Simulation summary

## PdRuZr2 in P4/mmm
r2SCAN results
abs. cross section per particle volume (small sphere in water, 400–700 nm): 16 μm²/μm³
abs. cross section per particle volume (small sphere in water, 700–1350 nm): 6.0 μm²/μm³